Simulation summary

DFT-r2SCAN predicts that Fe4ErB (P6/mmm, No. 191) has an energy above the ground-state hull of 19 meV per atom, a N(EF) of 0.37 per eV per atom, a band-structure Sommerfeld coefficient γ_band of 5.28 mJ/(mol K²), a mass per unit volume of 8.62 g/cc and a net magnetisation without the 4f contribution of 8.38 μB per formula unit.
DFT-r2SCAN gives Ir3Rh12Fe (P4/mmm, No. 123) an energy above the ground-state hull of 20 meV per atom, an atomization energy per atom of 5.74 eV/atom, a N(EF) of 1.02 per eV per atom, a band-structure Sommerfeld coefficient γ_band of 38.6 mJ/(mol K²), a mass per unit volume of 14.11 g/cc and a ΔEf with SOC of -0.038 eV/atom.
DFT-r2SCAN gives In4Ni15Zr (P4/mmm, No. 123) an energy above the ground-state hull of 60 meV per atom, an atomization energy per atom of 4.37 eV/atom, a N(EF) of 0.69 per eV per atom, a band-structure Sommerfeld coefficient γ_band of 32.6 mJ/(mol K²) and a mass per unit volume of 9.38 g/cc.
DFT-r2SCAN gives Al6Pd (Cmcm, No. 63) an energy above the ground-state hull of 105 meV per atom, an atomization energy per atom of 3.85 eV/atom, a N(EF) of 0.38 per eV per atom, a band-structure Sommerfeld coefficient γ_band of 6.30 mJ/(mol K²) and a mass per unit volume of 3.96 g/cc.
DFT-r2SCAN gives Sc5Zr (Amm2) an energy above the ground-state hull of 19 meV per atom, an atomization energy per atom of 4.29 eV/atom, a N(EF) of 1.12 per eV per atom, a band-structure Sommerfeld coefficient γ_band of 15.84 mJ/(mol K²) and a mass per unit volume of 3.57 g/cc.
r2SCAN+rVV10 gives Cs3Rb2O8 (C2/m, No. 12) an energy above the ground-state hull of 45 meV per atom, an atomization energy per atom of 3.09 eV/atom, a N(EF) of 0.57 per eV per atom, a band-structure Sommerfeld coefficient γ_band of 17.4 mJ/(mol K²) and a mass per unit volume of 3.79 g/cc.
DFT-r2SCAN gives Ni10ZrY (Pmmm, No. 47) an energy above the ground-state hull of 15 meV per atom, an atomization energy per atom of 4.98 eV/atom, a N(EF) of 0.71 per eV per atom, a band-structure Sommerfeld coefficient γ_band of 20.0 mJ/(mol K²) and a mass per unit volume of 8.25 g/cc.
DFT-r2SCAN gives AlZnRh2 (Pmma, No. 51) an energy above the ground-state hull of 6 meV per atom, an atomization energy per atom of 4.85 eV/atom, a N(EF) of 0.28 per eV per atom, a band-structure Sommerfeld coefficient γ_band of 2.64 mJ/(mol K²) and a mass per unit volume of 9.37 g/cc.
DFT-r2SCAN predicts that GaFeNb (P-62m, No. 189) has an energy above the ground-state hull of 142 meV per atom, an atomization energy per atom of 4.81 eV/atom, a N(EF) of 0.40 per eV per atom, a band-structure Sommerfeld coefficient γ_band of 2.82 mJ/(mol K²) and a mass per unit volume of 8.34 g/cc.
DFT-r2SCAN predicts that La3Co2Si3 (P21/m) has an energy above the ground-state hull of 106 meV per atom, an atomization energy per atom of 4.98 eV/atom, a N(EF) of 0.46 per eV per atom, a band-structure Sommerfeld coefficient γ_band of 8.72 mJ/(mol K²) and a mass per unit volume of 6.01 g/cc.
DFT-r2SCAN predicts that GaRu5V4 (P4/mmm, No. 123) has an energy above the ground-state hull of 35 meV per atom, an atomization energy per atom of 5.68 eV/atom, a N(EF) of 0.81 per eV per atom, a band-structure Sommerfeld coefficient γ_band of 19.0 mJ/(mol K²) and a mass per unit volume of 9.65 g/cc.
DFT-r2SCAN gives Ru2LaSb2 (I4/mmm, No. 139) an energy above the ground-state hull of 102 meV per atom, an atomization energy per atom of 4.92 eV/atom, a N(EF) of 0.44 per eV per atom, a band-structure Sommerfeld coefficient γ_band of 5.20 mJ/(mol K²), a mass per unit volume of 8.81 g/cc and a ΔEf with SOC of -0.594 eV/atom.